Computed values

crystal; space group; case; method; remark; result
ErRe₂; #194; -; r²SCAN; -; "shear modulus 59 GPa; Young's modulus 164 GPa"
Ti₂Nb₂C₃; #166; -; r²SCAN; -; bulk modulus 242 GPa
Fe₃Co₃Si₂; #160; -; PBEsol+DMFT at 600 K with a fixed double counting; -; "magnetic ions' share of the states at the poorer edge of the gap by DMFT, taken as 0 if there is no gap or a wide band sets it 0.00 %; mean lasting moment of the Fe atoms by DMFT 1.93 μB"
zinc-blende ZnSe; #216; antisite Zn on the Se sublattice, at the chemical potential limit most favorable to the defect; r2SCAN with HSE06 band edges; -; "formation energy with Fermi level at valence band top (charge +2) 0.13 eV; formation energy with Fermi level at valence band top (charge +1) 1.36 eV; formation energy with Fermi level at valence band top (charge 0) 2.89 eV; formation energy with Fermi level at valence band top (charge -1) 5.02 eV; formation energy with Fermi level at valence band top (charge -2) 7.75 eV"
Na₂SiN₂; #12; -; PET-OMat-S+D3(BJ) (machine-learned potential); -; lowest optical phonon at the zone centre (negative if imaginary) 125.4 cm⁻¹
AgAuIn₂Se₄; #121; -; r2SCAN+rVV10; -; "wavelength (dip in reflectance) 520 nm; reflectance (dip in reflectance) 24 %"
V₂IrPt₈; #12; -; r²SCAN; -; "sizes of spin moments (with spin-orbit coupling, V) 1.08 μB; sizes of spin moments (with spin-orbit coupling, Ir) 0.14 μB; net spin moment (with spin-orbit coupling) 1.82 μB per formula unit"
YZr₃N₄; #65; -; r²SCAN; metallic, and in good metals electrons carry most of the heat; "electronic thermal conductivity by Wiedemann Franz at 300 K 41 W/(m K); bulk over shear modulus 1.50; longitudinal sound speed 8.09 km/s; transverse sound speed 4.81 km/s; mean sound speed 5.32 km/s; Debye temperature 681 K; minimum lattice thermal conductivity 1.8 W/(m K)"
RbNaSe(100) surface; #129; d_slab = 7.2 Å; PBEsol+D3(BJ); doubtful: it includes the strain energy of another functional's geometry; surface energy 0.55 J/m²
Sc₂Cu₆Al; #164; -; r²SCAN; -; "wavelength (dip in reflectance) 400 nm; reflectance (dip in reflectance) 43 %"
SrCuAg; #187; -; rSCAN; doubtful: it includes the strain energy of another functional's geometry; energy of formation -0.14 eV per atom
GaGeSbSe₄; #160; using the ScGeSbSe₄ cell parameters; r2SCAN+rVV10; -; lowest optical phonon at the zone centre (negative if imaginary) 21.54 cm⁻¹
MgAg3In3; -; (0001) film, about 11 Å thick (on the ordered crystal's own axes); PBEsol; -; "lattice constant a 7.949 Å; mean distance to the nearest neighbour 2.857 Å; height between the outermost atoms 9.390 Å"
disodium tetrasulfide; #122; -; r2SCAN shifted to the HSE06 gap; -; "onset of direct absorption at 1 per μm 3.25 eV; calculated onset above band gap 0.16 eV; onset of direct absorption at 10 per μm 3.59 eV; direct absorption at 589 nm 0.00 per μm; efficiency of an ideal solar cell 0.5 μm thick by direct absorption 2.6 %"
rock-salt NbN(100)/hexagonal PtSn(10-10) junction; -; -; r2SCAN+rVV10; -; "work of separation 1.29 J/m²; shortest distance across 2.27 Å; contact potential -1.50 eV"
Ga₃O₃(PO₄); #160; Sm-on-Ga substitution; r2SCAN with HSE06 band edges; "further charges may be stable; 4f levels left out"; "transition level above valence band (+1/0) 1.48 eV; transition level below conduction band (+1/0) 3.96 eV"
Sr₂CaAl₉; #166; -; r²SCAN; -; resistivity times mean free path along worst axis 20.9 ×10⁻¹⁶ Ω m²
Sr5Al5Sb; P-6m2; -; r²SCAN; -; states at Fermi level with spin-orbit coupling 0.09 per eV per atom
Na₂HfGeTe₄; #10; -; HSE06; -; calculated band gap 0.68 eV
TmCo₂Ga₃; #63; -; r²SCAN; -; "density 9.00 g/cm³; energy above competing phases 46 meV/atom; states at Fermi level 0.48 per eV per atom"
Y₂Zr₃Ni₂; #12; -; r²SCAN; -; "colour CIELAB (L*) 79; colour CIELAB (a*) 0.00; colour CIELAB (b*) 2; colour CIELAB (C*) 2"
lithium tetraiodoindate; #14; -; r2SCAN+rVV10; -; "mean Bader basin volume (Li) 4.3 Å³; mean Bader basin volume (In) 21.5 Å³; mean Bader basin volume (I) 50.1 Å³"
W₂CSe₂; #166; -; SCAN+rVV10; -; density of states within about 0.2 eV of the Fermi level 0.321 states/eV per atom
BaZr₃N₄; #194; -; r²SCAN; -; "nearest neighbours (Zr–N) 2.21 Å; nearest neighbours (Ba–N) 2.80 Å"